Computed values

crystal & symmetry & system & functional & remark & result \\
\hline
zinc-blende gallium monophosphide & - & complex formed by substitutional Zn on the Ga site and a Ga monovacancy & r²SCAN & Zn_Ga–v_Ga can rearrange into a lower defect & (−3/−4) level relative to the valence band maximum 1.46 eV \\
wurtzite aluminium nitride & - & substitutional As on the N site & PBE0 & As_N can rearrange into a lower defect & (+3/+2) level relative to the valence band maximum 0.76 eV; (+2/+1) level relative to the valence band maximum 0.98 eV; (+1/0) level relative to the valence band maximum 1.61 eV \\
CuBiO2 & #11 & Bi-on-Cu antisite & HSE06 & further charges may be stable & (+2/+1) level relative to the valence band maximum 1.78 eV; (+2/+1) level's depth below the conduction band minimum 0.05 eV; (+1/0) level relative to the valence band maximum 1.82 eV; donor ionization energy (+1/0) 0.01 eV \\
PbC12N4H10Br2 & P-1 & O on N's site, site 2i at 0.49 0.56 0.47 & r²SCAN+rVV10 with HSE06 band edges & further charges may be stable & (+1/0) level relative to the valence band maximum 0.80 eV; donor ionization energy (+1/0) 1.69 eV \\
tetragonal strontium tungsten oxide & - & interstitial H & DD-RSH-CAM & - & (+1/0) level relative to the valence band maximum 5.12 eV; donor ionization energy (+1/0) 2.80 eV; acceptor ionization energy (0/−1) 6.00 eV; (0/−1) level's depth below the conduction band minimum 1.92 eV \\
Ta2Sr4O9 & #176 & substitutional vanadium on the Ta site & r²SCAN with HSE06 band edges & further charges may be stable & (−2/−4) level relative to the valence band maximum 5.16 eV; (−2/−4) level's depth below the conduction band minimum 0.73 eV \\
strontium orthogermanate & #70 & Ge monovacancy & r²SCAN with HSE06 band edges & further charges may be stable & (+3/+2) level relative to the valence band maximum 0.47 eV; (+3/+2) level's depth below the conduction band minimum 4.76 eV; (+2/+1) level relative to the valence band maximum 1.26 eV; (+2/+1) level's depth below the conduction band minimum 3.97 eV; (+1/0) level relative to the valence band maximum 2.30 eV; donor ionization energy (+1/0) 2.93 eV \\
SnMg2GeN4 & #31 & substitutional Al on the Ge site & HSE06 & further charges may be stable & acceptor ionization energy (0/−1) 0.71 eV; (0/−1) level's depth below the conduction band minimum 2.03 eV \\
Ca4SiN4 & #14 & substitutional C on the N site, site 4e at 0.4 0.53 0.6 & r²SCAN with HSE06 band edges & further charges may be stable & (+3/+2) level relative to the valence band maximum 0.12 eV; (+3/+2) level's depth below the conduction band minimum 2.35 eV; (+2/0) level relative to the valence band maximum 0.66 eV; (+2/0) level's depth below the conduction band minimum 1.80 eV; acceptor ionization energy (0/−1) 1.70 eV; (0/−1) level's depth below the conduction band minimum 0.76 eV \\
InScTe3 & #36 & interstitial H & DD-RSH-CAM & - & (+1/−1) level relative to the valence band maximum 0.98 eV; (+1/−1) level's depth below the conduction band minimum 0.35 eV \\
Mg2ZnN2 & I4/mmm & Al on Mg's site & DD-RSH-CAM & further charges may be stable & (+1/0) level relative to the valence band maximum 1.75 eV; donor ionization energy (+1/0) 0.04 eV \\
monoclinic yttrium sesquioxide & - & substitutional Mg on the Y site, site 4i at 0.47 0 0.19 & r²SCAN with HSE06 band edges & - & acceptor ionization energy (0/−1) 1.02 eV; (0/−1) level's depth below the conduction band minimum 4.59 eV \\
low quartz (silicon(IV) oxide) & - & complex formed by substitutional F on the O site and a Si monovacancy & r²SCAN & - & (+1/0) level relative to the valence band maximum 1.75 eV; acceptor ionization energy (0/−1) 2.80 eV; (−1/−2) level relative to the valence band maximum 3.56 eV \\
GaLiK2F6 & #225 & Ga-on-Li antisite & HSE06 & further charges may be stable & (+2/0) level relative to the valence band maximum 6.04 eV; (+2/0) level's depth below the conduction band minimum 2.99 eV \\
Ca2VO4Cl & Pbcm & N on O's site, site 8e at 0.46 0.23 0.62 & r²SCAN with HSE06 band edges & - & acceptor ionization energy (0/−1) 1.88 eV; (0/−1) level's depth below the conduction band minimum 3.05 eV \\
zinc selenite & #62 & substitutional N on the O site, site 8d at 0.19 0.08 0.37 & r²SCAN with HSE06 band edges & - & acceptor ionization energy (0/−1) 1.72 eV; (0/−1) level's depth below the conduction band minimum 3.46 eV \\